First-principles data

r²SCAN with HSE06 band edges gives Br incorporated on the Se sublattice in B1 magnesium selenide (in the growth environment that most promotes this defect) (remark: further charges may be stable) a formation energy E_f of the defect with charge +1 for a Fermi level at the top of the valence band of -1.85 eV and a formation energy E_f of the defect with charge 0 for a Fermi level at the top of the valence band of 0.79 eV.
r²SCAN with HSE06 band edges gives a N self-interstitial in ScAl3N4 [Cm] (in the growth environment that most promotes this defect) a formation energy E_f of the defect with charge 0 for a Fermi level at the top of the valence band of 4.24 eV, a formation energy E_f of the defect with charge -1 for a Fermi level at the top of the valence band of 6.89 eV, a formation energy E_f of the defect with charge -2 for a Fermi level at the top of the valence band of 11.34 eV and a formation energy E_f of the defect with charge -3 for a Fermi level at the top of the valence band of 15.65 eV.
r²SCAN with HSE06 band edges gives an O-site vacancy in Sr2B5O9(OH)·H2O [P1] (Wyckoff 1a (0.44, 0.85, 0.92), at the chemical potential limit that most favors the defect) (remark: further charges may be stable) a formation energy E_f of the defect with charge +2 for a Fermi level at the top of the valence band of -2.80 eV, a formation energy E_f of the defect with charge +1 for a Fermi level at the top of the valence band of 1.19 eV and a formation energy E_f of the defect with charge 0 for a Fermi level at the top of the valence band of 4.89 eV.
r²SCAN+rVV10 with HSE06 band edges predicts that In vacancy in SrIn2P2 [P63/mmc] (in the growth that favours it most) has a formation energy E_f of the defect with charge -3 for a Fermi level at the top of the valence band of 3.23 eV.
r²SCAN with HSE06 band edges predicts that an O self-interstitial in xenotime terbium phosphate (in the growth environment that most promotes this defect) has a formation energy E_f of the defect with charge +1 for a Fermi level at the top of the valence band of 2.41 eV, a formation energy E_f of the defect with charge 0 for a Fermi level at the top of the valence band of 3.48 eV, a formation energy E_f of the defect with charge -1 for a Fermi level at the top of the valence band of 7.24 eV and a formation energy E_f of the defect with charge -2 for a Fermi level at the top of the valence band of 11.12 eV.
r²SCAN with HSE06 band edges gives Ta on Li's site in Li7TaO6 [R3] (site 3a at 0 0 0, in the growth that favours it most) a formation energy E_f of the defect with charge -2 for a Fermi level at the top of the valence band of 15.68 eV.
r²SCAN with HSE06 band edges predicts that P incorporated on the Si sublattice in monoclinic Cu2SiS3 (in the growth environment that most promotes this defect) has a formation energy E_f of the defect with charge -1 for a Fermi level at the top of the valence band of 3.42 eV.
r²SCAN with HSE06 band edges gives P incorporated on the As sublattice in CaGa2As2 [P63/mmc] (in the growth environment that most promotes this defect) a formation energy E_f of the defect with charge 0 for a Fermi level at the top of the valence band of 0.04 eV, a formation energy E_f of the defect with charge -1 for a Fermi level at the top of the valence band of 0.94 eV and a formation energy E_f of the defect with charge -2 for a Fermi level at the top of the valence band of 1.95 eV.
r²SCAN with HSE06 band edges predicts that Se incorporated on the Sb sublattice in marcasite-type ruthenium diantimonide (in the growth environment that most promotes this defect) (remark: further charges may be stable) has a formation energy E_f of the defect with charge +1 for a Fermi level at the top of the valence band of 0.11 eV.
r²SCAN with HSE06 band edges predicts that Ga incorporated on the Al sublattice in wurtzite aluminum nitride (in the growth environment that most promotes this defect) has a formation energy E_f of the defect with charge 0 for a Fermi level at the top of the valence band of 0.10 eV and a formation energy E_f of the defect with charge -2 for a Fermi level at the top of the valence band of 12.16 eV.
r²SCAN with HSE06 band edges gives Fe on Cu's site in YCuSe2 [P2/m] (in the growth that favours it most) a formation energy E_f of the defect with charge +2 for a Fermi level at the top of the valence band of 0.23 eV, a formation energy E_f of the defect with charge +1 for a Fermi level at the top of the valence band of 0.34 eV, a formation energy E_f of the defect with charge 0 for a Fermi level at the top of the valence band of 1.23 eV and a formation energy E_f of the defect with charge -1 for a Fermi level at the top of the valence band of 2.90 eV.
r²SCAN with HSE06 band edges gives Al incorporated on the Zn sublattice in Ba3SrZn2W2O12 [R3m] (Wyckoff 3a (0, 0, 0.12), at the chemical potential limit that most favors the defect) (remark: further charges may be stable) a formation energy E_f of the defect with charge +1 for a Fermi level at the top of the valence band of -3.08 eV.